Computed values

compound & symmetry & system & theory & remark & result \\
\hline
tetragonal ZrAsP & No. 129 & - & DFT-r2SCAN & - & colour CIELAB (L*) 80; colour CIELAB (a*) -3; colour CIELAB (b*) 4; colour CIELAB (C*) 5 \\
W3Pt & Pm-3n & on the lattice of V3Pt & DFT-HSE06 & doubtful & density of states within about 0.2 eV of the Fermi level 0.543 states/eV per atom \\
monoclinic Ga2Ge2O7 & No. 12 & electrons & r2SCAN with spin–orbit coupling & - & highest power factor over relaxation time (300 K) 2.2 ×10¹⁰ W/(m K² s); highest power factor over relaxation time (600 K) 6.1 ×10¹⁰ W/(m K² s); highest power factor over relaxation time (900 K) 11 ×10¹⁰ W/(m K² s) \\
cubic MgFe5 & No. 216 & - & DFT-r2SCAN & - & nearest neighbours (Fe–Fe) 2.39 Å; nearest neighbours (Mg–Fe) 2.83 Å \\
monoclinic TiPd6Au2 & No. 12 & - & DFT-r2SCAN & - & interband ε2 (0.5 eV) 91; interband ε2 (0.75 eV) 63; interband ε2 (1 eV) 55; interband ε2 (1.25 eV) 47; interband ε2 (1.5 eV) 44; interband ε2 (2 eV) 28 \\
Mo2RuNi & P4/mmm & - & DFT-PBEsol & - & bulk modulus 286 GPa \\
monoclinic Li2Bi(CO3)(PO4) & No. 4 & - & r2SCAN shifted to the HSE06 gap with spin–orbit coupling & - & refractive index at long wavelengths 1.80; electronic permittivity 3.24; refractive index at 589 nm 1.84; birefringence at long wavelengths 0.114; birefringence at 589 nm 0.128; Abbe number 24 \\
tetragonal Ni2PtAu & No. 123 & - & DFT-r2SCAN & - & volume 13.6 Å³ per atom \\
hexagonal BaAg5(0001)/cubic CoCr2O4(111) stack & - & - & r2SCAN+rVV10 with HSE06 band edges & this method failed a lab check: a barrier's change between two metals on one substrate & electron barrier 2.05 eV; hole barrier 1.80 eV \\
rhombohedral Sr6YRh(BO3)6 & No. 148 & neutral boron vacancy, B-rich & DFT-r2SCAN & - & formation energy 8.63 eV \\
ilmenite-type ZnSiO3 & - & uniaxial strain ε = -2.25% along [1-100] & DFT-r2SCAN & - & lowest optical phonon at the zone centre (negative if imaginary) 148.8 cm⁻¹ \\
Sr4(CN2)N2 & Pnma & electrons & r2SCAN with spin–orbit coupling & - & Seebeck coefficient at 900 K (doping 1e+18 per cm³) -540 μV/K; Seebeck coefficient at 900 K (doping 1e+19 per cm³) -344 μV/K; Seebeck coefficient at 900 K (doping 1e+20 per cm³) -160 μV/K; Seebeck coefficient at 900 K (doping 1e+21 per cm³) -48 μV/K \\
orthorhombic MgMnO3 & No. 62 & for T = 600 K & r2SCAN+U & - & lattice thermal conductivity (a) 3.8 W/(m K); lattice thermal conductivity (b) 4.3 W/(m K); lattice thermal conductivity (c) 3.6 W/(m K) \\
monoclinic MgHg2Te3 & No. 9 & electrons & r2SCAN with spin–orbit coupling & The undoped crystal's own electrons and holes change the coefficient by 10 μV/K or more up to 10¹⁸ per cm³ at 900 K, and the second set's often at heavier doping and lower temperature too. Those values hang on the gap, and on giving electrons and holes the same relaxation time. r2SCAN usually makes a gap too narrow. HSE06 gives these bands a gap of 0.77 eV & highest power factor over relaxation time (300 K) 0.91 ×10¹⁰ W/(m K² s); highest power factor over relaxation time (600 K) 2.5 ×10¹⁰ W/(m K² s); highest power factor over relaxation time (900 K) 4.8 ×10¹⁰ W/(m K² s) \\
(101)-oriented tetragonal Mn2FeB2 surface & No. 127 & 5.1 Å slab & HISS & doubtful & work function 4.07 eV \\
monoclinic Pb2CuNpO6 & No. 12 & - & DFT-r2SCAN & - & formation energy -1.86 eV per atom \\
Ba2ZnAs2 & Cmc21 & at 600 K & r2SCAN+rVV10 & - & median free path (heat carriers) 7.6 nm; median speed (heat carriers) 1.5 km/s; median lifetime (heat carriers) 4.9 ps \\
hexagonal Ti4ZnGeN2 & No. 187 & - & DFT-r2SCAN & - & reflectance (450 nm) 48 %; reflectance (550 nm) 51 %; reflectance (633 nm) 53 %; reflectance (650 nm) 54 % \\
1T-VTe2 & P-3m1 & +2.25% shear strain between [1-100] and [11-20] & r2SCAN+D3(BJ) & - & mean distance to the nearest neighbour 2.693 Å; shortest distance from V to its first shell of neighbours 2.693 Å; longest distance from V to its first shell of neighbours 2.720 Å \\
monoclinic LiBiAs2O7 & No. 5 & - & DFT-r2SCAN & - & formation energy -1.52 eV per atom \\
cubic LaMg2(110)/β-Ta2N(10-10) stack, coincidence cell 3 & - & - & r2SCAN+rVV10 & - & work of separation 2.95 J/m²; shortest distance across 2.13 Å; contact potential -0.710 eV \\
trigonal Ba3Lu2IrO9 & No. 164 & - & DFT-r2SCAN & - & energy above hull 0.0 meV/atom; cohesive energy 6.00 eV/atom; density 8.18 g/cm³; formation energy with spin-orbit coupling -2.837 eV/atom \\
tetragonal Ca3In12Ga & No. 123 & - & DFT-r2SCAN & - & field gradient Vzz (Ga) 1.28 ×10²¹ V/m²; field gradient's asymmetry (Ga) 0.00; quadrupole coupling size (Ga) 5.31 MHz; highest NQR line (Ga) 2.65 MHz \\
tetragonal Ho5Tl3 & No. 140 & neutral thallium vacancy & DFT-r2SCAN & 4f moments left out & change of the net moment by a vacancy 0.00 μB \\
monoclinic C4H10N2O10Zn & No. 15 & - & r2SCAN+rVV10 & - & bulk modulus 28 GPa \\
trigonal Ge3SeTe2 & No. 164 & - & DFT-PBEsol & - & computed band gap 0.21 eV \\
monoclinic Ca2CoVO6 & No. 14 & - & Meep, on r2SCAN+U with the gap of HSE06 & - & wire grid's extinction ratio at 365 nm 20.1 dB; wire grid's transmittance at 365 nm 70 % \\
rhombohedral Na4DyEr3Se8 & No. 166 & - & r2SCAN+rVV10 shifted to the HSE06 gap & 4f levels left out & computed onset above band gap 0.98 eV; onset of direct absorption at 10 per μm 3.70 eV; direct absorption at 589 nm 0.00 per μm; efficiency of an ideal solar cell 0.5 μm thick by direct absorption 0.7 % \\
triclinic RuTeCl & No. 2 & 54% unlike-species pairs, P-1 ordering & r2SCAN+rVV10 & doubtful: two programs disagree under rev-vdW-DF2 & energy relative to the C2/m order -17.11 meV/atom \\
a-Zr0.81Ta0.19O2.095 & - & - & r2SCAN+rVV10 & a learned potential made the glass & harmonic heat capacity (100 K) 0.159 J/(g K); harmonic heat capacity (150 K) 0.249 J/(g K); harmonic heat capacity (200 K) 0.320 J/(g K); harmonic heat capacity (250 K) 0.372 J/(g K); harmonic heat capacity (300 K) 0.410 J/(g K); harmonic heat capacity (400 K) 0.459 J/(g K) \\
tetragonal V2MoCr & No. 123 & - & DFT-r2SCAN & - & interband ε2 (0.5 eV) 47; interband ε2 (0.75 eV) 41; interband ε2 (1 eV) 38; interband ε2 (1.25 eV) 41; interband ε2 (1.5 eV) 34; interband ε2 (2 eV) 33 \\
HgAu2F8 & P4/mcc & - & DFT-r2SCAN & - & electron mass (in the ab plane) 2.0 m_e; electron mass (along c) 0.85 m_e \\